First-principles data

formula; symmetry; method; net magnetic moment [μB per formula unit]
Ra3Pb; No. 194; DFT (PBE); 0.00